Simulation summary

| Formula | Method | Remark | Result |
|---|---|---|---|
| Co0.79Hf0.16Ta0.05 metallic glass | r²SCAN | a learned potential made the glass | phonon heat capacity C_v(500 K) in the harmonic approximation 0.289 J g⁻¹ K⁻¹; phonon heat capacity C_v(600 K) in the harmonic approximation 0.291 J g⁻¹ K⁻¹ |
| amorphous Zr54La46 oxynitride with 11% N | r²SCAN+rVV10 | a learned potential made the glass | phonon heat capacity C_v(500 K) in the harmonic approximation 0.438 J g⁻¹ K⁻¹; phonon heat capacity C_v(600 K) in the harmonic approximation 0.449 J g⁻¹ K⁻¹ |
| a-Se0.53Sb0.29Te0.1Ge0.08 | r²SCAN+rVV10 | a learned potential made the glass | phonon heat capacity C_v(500 K) in the harmonic approximation 0.257 J g⁻¹ K⁻¹; phonon heat capacity C_v(600 K) in the harmonic approximation 0.258 J g⁻¹ K⁻¹ |
| a-S0.55Sb0.19Te0.18Ge0.08 | r²SCAN+rVV10 | a learned potential made the glass | phonon heat capacity C_v(100 K) in the harmonic approximation 0.223 J g⁻¹ K⁻¹; phonon heat capacity C_v(150 K) in the harmonic approximation 0.274 J g⁻¹ K⁻¹; phonon heat capacity C_v(200 K) in the harmonic approximation 0.303 J g⁻¹ K⁻¹; phonon heat capacity C_v(250 K) in the harmonic approximation 0.320 J g⁻¹ K⁻¹; phonon heat capacity C_v(300 K) in the harmonic approximation 0.331 J g⁻¹ K⁻¹; phonon heat capacity C_v(400 K) in the harmonic approximation 0.342 J g⁻¹ K⁻¹ |